Simulation summary

Ag2ZnSnS4 (silver zinc tin sulfide) (space group I-42m), at a temperature of 300 K by DFT-r2SCAN → lattice component of thermal conductivity (κl) 1.3 W/(m K), kL (no isotope scattering) 1.3 W/(m K), κ_lat (grain size 100 nm) 1.1 W/(m K), lattice thermal diffusivity 0.80 mm²/s, CV 1.67 MJ/(m³ K), anharmonic phonon linewidth as a percentage of phonon frequency (weighted by heat capacity) 4.0
LiDyO2 (space group Pnma), at a temperature of 300 K by DFT-r2SCAN → κ_lat (a axis) 6.5 W/(m K), κL,b 7.2 W/(m K), lattice thermal conductivity κl in the c direction 4.7 W/(m K)
Cu3TaTe2Se2 (space group Cmm2), at a temperature of 600 K by r2SCAN+rVV10 → κ_lat (a axis) 2.4 W/(m K), κL,b 2.2 W/(m K), lattice thermal conductivity κl in the c direction 2.2 W/(m K)
La3BS6 (space group Cmc21), at a temperature of 600 K by DFT-r2SCAN → lattice component of thermal conductivity (κl) 1.2 W/(m K), kL (no isotope scattering) 1.2 W/(m K), κ_lat (grain size 100 nm) 0.97 W/(m K), lattice thermal diffusivity 0.75 mm²/s, CV 1.62 MJ/(m³ K), anharmonic phonon linewidth as a percentage of phonon frequency (weighted by heat capacity) 4.3
thiospinel MnSc2S4, at a temperature of 600 K by DFT-r2SCAN → lattice component of thermal conductivity (κl) 4.3 W/(m K), kL (no isotope scattering) 4.3 W/(m K), κ_lat (grain size 100 nm) 2.7 W/(m K), lattice thermal diffusivity 2.3 mm²/s, CV 1.89 MJ/(m³ K), anharmonic phonon linewidth as a percentage of phonon frequency (weighted by heat capacity) 3.0
CdSb2O6 (space group P-31m), at 300 K by DFT-r2SCAN → κ_lat (a axis) 12 W/(m K), κL,b 12 W/(m K), lattice thermal conductivity κl in the c direction 5.7 W/(m K)
InAl11O17 (space group P63/mmc), at a temperature of 600 K by DFT-r2SCAN → lattice component of thermal conductivity (κl) 3.8 W/(m K), kL (no isotope scattering) 3.8 W/(m K), κ_lat (grain size 100 nm) 3.5 W/(m K), lattice thermal diffusivity 1.1 mm²/s, CV 3.42 MJ/(m³ K), anharmonic phonon linewidth as a percentage of phonon frequency (weighted by heat capacity) 3.4
PtScTaO6 (space group P42nm), at a temperature of 600 K by DFT-r2SCAN → lattice component of thermal conductivity (κl) 6.9 W/(m K), kL (no isotope scattering) 6.9 W/(m K), κ_lat (grain size 100 nm) 4.6 W/(m K), lattice thermal diffusivity 2.1 mm²/s, CV 3.28 MJ/(m³ K), anharmonic phonon linewidth as a percentage of phonon frequency (weighted by heat capacity) 2.7
WOF3 (space group P212121), at a temperature of 600 K by r2SCAN+U → κ_lat (a axis) 1.0 W/(m K), κL,b 1.8 W/(m K), lattice thermal conductivity κl in the c direction 1.4 W/(m K)
Mg3Al2N4 (space group C2/c), at a temperature of 600 K by DFT-r2SCAN → lattice component of thermal conductivity (κl) 4.9 W/(m K), kL (no isotope scattering) 4.9 W/(m K), κ_lat (grain size 100 nm) 4.2 W/(m K), lattice thermal diffusivity 1.4 mm²/s, CV 3.46 MJ/(m³ K), anharmonic phonon linewidth as a percentage of phonon frequency (weighted by heat capacity) 4.5
delafossite AgScO2 (space group R-3m), at a temperature of 300 K by DFT-r2SCAN → κ_lat (a axis) 21 W/(m K), κL,b 21 W/(m K), lattice thermal conductivity κl in the c direction 30 W/(m K)
Zn8TeSe7 (space group F-43m), at 600 K by DFT-r2SCAN → lattice component of thermal conductivity (κl) 6.0 W/(m K), kL (no isotope scattering) 6.2 W/(m K), κ_lat (grain size 100 nm) 3.6 W/(m K), lattice thermal diffusivity 3.5 mm²/s, CV 1.74 MJ/(m³ K), anharmonic phonon linewidth as a percentage of phonon frequency (weighted by heat capacity) 2.7
OsSbTe (space group P21/c), at a temperature of 600 K by DFT-r2SCAN → lattice component of thermal conductivity (κl) 10 W/(m K), kL (no isotope scattering) 10 W/(m K), κ_lat (grain size 100 nm) 6.5 W/(m K), lattice thermal diffusivity 5.5 mm²/s, CV 1.82 MJ/(m³ K), anharmonic phonon linewidth as a percentage of phonon frequency (weighted by heat capacity) 0.43
LaGaSe2 (space group Pm), at a temperature of 300 K by r2SCAN+rVV10 → lattice component of thermal conductivity (κl) 3.5 W/(m K), kL (no isotope scattering) 3.6 W/(m K), κ_lat (grain size 100 nm) 2.5 W/(m K), lattice thermal diffusivity 2.2 mm²/s, CV 1.62 MJ/(m³ K), anharmonic phonon linewidth as a percentage of phonon frequency (weighted by heat capacity) 1.6
ZnTeO4 (space group C2/c), at a temperature of 300 K by DFT-r2SCAN → lattice component of thermal conductivity (κl) 5.8 W/(m K), kL (no isotope scattering) 5.9 W/(m K), κ_lat (grain size 100 nm) 4.0 W/(m K), lattice thermal diffusivity 2.5 mm²/s, CV 2.31 MJ/(m³ K), anharmonic phonon linewidth as a percentage of phonon frequency (weighted by heat capacity) 2.4
Sm4Ge3S12 (space group R3c), at a temperature of 300 K by DFT-r2SCAN → lattice component of thermal conductivity (κl) 0.53 W/(m K), kL (no isotope scattering) 0.53 W/(m K), κ_lat (grain size 100 nm) 0.50 W/(m K), lattice thermal diffusivity 0.32 mm²/s, CV 1.67 MJ/(m³ K), anharmonic phonon linewidth as a percentage of phonon frequency (weighted by heat capacity) 4.0